Calculated properties

Mo3Au2N2 in P63/mmc, No. 194; r2SCAN, quasi-harmonic to first order, at constant pressure, with the electrons' part, if any; heat capacity at constant pressure at room temperature (r2SCAN): 157.5 J/(mol K)
SbTe in P-3m1, No. 164; r2SCAN+rVV10, quasi-harmonic to first order, at constant pressure, with the electrons' part, if any; heat capacity at constant pressure at room temperature (r2SCAN): 49.8 J/(mol K)
Ti2Cd2B3 in P-3m1, No. 164; r2SCAN+rVV10, quasi-harmonic to first order, at constant pressure, with the electrons' part, if any; heat capacity at constant pressure at room temperature (r2SCAN): 130.2 J/(mol K)
Mg5Pd6Ag4Si16 in F-43m, No. 216; r2SCAN, quasi-harmonic to first order, at constant pressure, with the electrons' part, if any; heat capacity at constant pressure at room temperature (r2SCAN): 725 J/(mol K)
theta-TaN; r2SCAN, quasi-harmonic to first order, at constant pressure, with the electrons' part, if any; heat capacity at constant pressure at room temperature (r2SCAN): 37.4 J/(mol K); vs observed: TaN (ε, hexagonal, P-62m): heat capacity = 41 J/(mol K)
Tm2Zr5Nb in Amm2; r2SCAN, quasi-harmonic to first order, at constant pressure, with the electrons' part, if any; heat capacity at constant pressure at room temperature (r2SCAN): 200.0 J/(mol K)
TiNi4P2 in P42/mnm, No. 136; r2SCAN, quasi-harmonic to first order, at constant pressure, with the electrons' part, if any; heat capacity at constant pressure at room temperature (r2SCAN): 162.4 J/(mol K)
Y3AlN in Pm-3m; r2SCAN, quasi-harmonic to first order, at constant pressure, with the electrons' part, if any; heat capacity at constant pressure at room temperature (r2SCAN): 115.0 J/(mol K)
Mn2Fe3Al4 in P-3m1, No. 164; r2SCAN, quasi-harmonic to first order, at constant pressure, with the electrons' part, if any; heat capacity at constant pressure at room temperature (r2SCAN): 207.0 J/(mol K)
Ba2YMn3O7 in Pmmm, No. 47; r2SCAN, quasi-harmonic to first order, at constant pressure, with the electrons' part, if any; heat capacity at constant pressure at room temperature (r2SCAN): 283 J/(mol K)
TbNbO4 in I41/amd, No. 141; r2SCAN, quasi-harmonic to first order, at constant pressure, with the electrons' part, if any; heat capacity at constant pressure at room temperature (r2SCAN): 116.4 J/(mol K)
BaSn3O4 in P-62c; r2SCAN, quasi-harmonic to first order, at constant pressure, with the electrons' part, if any; heat capacity at constant pressure at room temperature (r2SCAN): 173.6 J/(mol K)
YAl(BO3)2 in R-3, No. 148; r2SCAN, quasi-harmonic to first order, at constant pressure, with the electrons' part, if any; heat capacity at constant pressure at room temperature (r2SCAN): 152 J/(mol K)
Pt2HfO6 in P42/mnm, No. 136; r2SCAN, quasi-harmonic to first order, at constant pressure, with the electrons' part, if any; heat capacity at constant pressure at room temperature (r2SCAN): 164.7 J/(mol K)
CaWN2 in P21/m, No. 11; r2SCAN, quasi-harmonic to first order, at constant pressure, with the electrons' part, if any; heat capacity at constant pressure at room temperature (r2SCAN): 77.6 J/(mol K)
alpha-Al2O3; r2SCAN, quasi-harmonic to first order, at constant pressure, with the electrons' part, if any; heat capacity at constant pressure at room temperature (r2SCAN): 80.0 J/(mol K); vs observed: heat capacity = 77 J/(mol K) (α (sapphire), single crystal)